{"compound": "Cl2Fe2O4Sr3", "space_group": "I4/mmm, No. 139", "method": "r2SCAN+U", "hole mass (in the ab plane) [m_e]": 1.0}
{"compound": "CoSi2/AlGaAs2(110) interface", "method": "r2SCAN with HSE06 band edges", "remark": "this method failed a lab check: a barrier's change between two contacts on one III–V crystal; this method failed a lab check: a barrier's change between two nitrides or other such compounds on Si or Ge", "electron barrier [eV]": 0.927, "hole barrier [eV]": 0.813}
{"compound": "Cs2ThBr2Cl3I", "space_group": "Fmm2", "method": "MACE-MPA-0 (machine-learned potential)", "volume [Å³ per atom]": 43.5}
{"compound": "LaMgPd", "space_group": "Pmma", "method": "DFT-r2SCAN", "states at the Fermi level [per eV per atom]": 0.66}
{"compound": "BaGe4Pt4", "space_group": "I4/m, No. 87", "method": "DFT-r2SCAN", "interband ε2 (3 eV)": 14, "interband ε2 (5 eV)": 8.5}
{"compound": "InNb8O48Sb7Ti8(010) slab", "space_group": "P1, No. 1", "method": "DFT-r2SCAN", "surface energy [J/m²]": 0.93}
{"compound": "paracelsian-type Ga2O8Si2Sr", "system": "Si-on-Ga antisite, Wyckoff 4e, x = 0.07, y = 0.69, z = 0.05", "method": "r2SCAN with HSE06 band edges", "remark": "further charges may be stable", "emission width at 300 K (hole capture at charge 0) [eV]": 0.93}
{"compound": "V6Cr5Ir", "space_group": "Immm", "method": "DFT-r2SCAN", "states at the Fermi level [per eV per atom]": 0.59}
{"compound": "As2Ba2O8Pd", "space_group": "C2/m, No. 12", "system": "start: r²SCAN", "method": "GW (G₀W₀@r2SCAN)", "calculated band gap [eV]": 4.36}
{"compound": "FeMoO6Y2", "space_group": "P2_1/c, No. 14", "method": "r2SCAN+U", "volume [Å³ per atom]": 11.9}
{"compound": "IrSSi", "space_group": "P2_1/c, No. 14", "method": "r2SCAN shifted to the HSE06 gap", "calculated onset above band gap [eV]": 0.13, "onset of direct absorption at 10 per μm [eV]": 2.45, "direct absorption at 589 nm [per μm]": 6.6, "efficiency of an ideal solar cell 0.5 μm thick by direct absorption [%]": 21.9}
{"compound": "CeMgNa2Te4", "space_group": "P2/m, No. 10", "method": "r2SCAN+rVV10 shifted to the HSE06 gap", "calculated onset above band gap [eV]": 0.16, "onset of direct absorption at 10 per μm [eV]": 1.77, "direct absorption at 589 nm [per μm]": 29, "efficiency of an ideal solar cell 0.5 μm thick by direct absorption [%]": 28.8}
{"compound": "AlF6KZn", "space_group": "Pnma, No. 62", "method": "DFT-r2SCAN", "field gradient Vzz (K) [×10²¹ V/m²]": -1.05, "field gradient's asymmetry (K)": 0.77, "quadrupole coupling size (K) [MHz]": 1.53, "highest NQR line (K) [MHz]": 0.839, "field gradient Vzz (Zn) [×10²¹ V/m²]": -5.34, "field gradient's asymmetry (Zn)": 0.59}
{"compound": "B9MgN(01-12) slab", "space_group": "R-3m, No. 166", "system": "top layer 4 B, then 2 B, from the bulk band edges", "method": "DFT-HSE06", "surface electron affinity [eV]": 4.27}
{"compound": "Se3Yb2", "space_group": "Fddd, No. 70", "method": "r2SCAN+rVV10", "reflectance (450 nm) [%]": 20, "reflectance (550 nm) [%]": 11, "reflectance (633 nm) [%]": 11, "reflectance (650 nm) [%]": 10}
{"compound": "IrMg2Ni", "space_group": "Fm-3m, No. 225", "method": "DFT-r2SCAN", "interband ε2 (3 eV)": 7.1, "interband ε2 (5 eV)": 5.9}
{"compound": "Ca2O4Sn", "space_group": "Pbam, No. 55", "system": "substitutional Li on the Ca site", "method": "r2SCAN with HSE06 band edges", "zero phonon line (electron capture at charge 0) [eV]": 3.25, "relaxation energy (electron capture at charge 0) [eV]": 1.10, "mean phonon energy (electron capture at charge 0) [meV]": 52, "lower bound on the Huang Rhys factor (electron capture at charge 0)": 21.1, "classical barrier to nonradiative capture (electron capture at charge 0) [eV]": 1.05, "emission peak if radiative (electron capture at charge 0) [eV]": 2.15}
{"compound": "Mn2AlGe2", "space_group": "Cmmm", "method": "DFT-r2SCAN", "density [g/cm³]": 5.53, "energy above competing phases [meV/atom]": 55, "cohesive energy [eV/atom]": 3.70, "states at Fermi level [per eV per atom]": 0.29}
{"compound": "Na3P4", "space_group": "R-3c", "method": "r2SCAN shifted to the HSE06 gap", "calculated onset above band gap [eV]": 0.23, "onset of direct absorption at 10 per μm [eV]": 2.69, "direct absorption at 589 nm [per μm]": 0.00, "efficiency of an ideal solar cell 0.5 μm thick by direct absorption [%]": 13.8}
{"compound": "Cs3I9Zr2", "space_group": "P6_3/mmc, No. 194", "method": "r2SCAN and r2SCAN+rVV10", "highest polar longitudinal frequency [cm-1]": 197}
{"compound": "Ca4Nb2O9(001) slab", "space_group": "P2_1/c, No. 14", "system": "top layer half a layer of O, then CaO", "method": "DFT-r2SCAN", "outer atoms move out from slab middle (O) [Å]": 0.21}
{"compound": "Cs3ErS6Y2", "space_group": "C2/m, No. 12", "method": "DFT-HSE06", "remark": "4f levels left out", "calculated least direct gap [eV]": 3.39}
{"compound": "Ag2AlBS4", "space_group": "I-4", "system": "holes", "method": "r2SCAN + SOC", "Seebeck coefficient at 300 K (doping 1e+18 per cm³) [μV/K]": 623, "Seebeck coefficient at 300 K (doping 1e+19 per cm³) [μV/K]": 426, "Seebeck coefficient at 300 K (doping 1e+20 per cm³) [μV/K]": 239, "Seebeck coefficient at 300 K (doping 1e+21 per cm³) [μV/K]": 105}
{"compound": "BaLa2O4", "space_group": "Pnma", "system": "La 3d core level, reference: fcc lanthanum, in space group 225", "method": "DFT-r2SCAN", "initial state part of the shift [eV]": -3.89}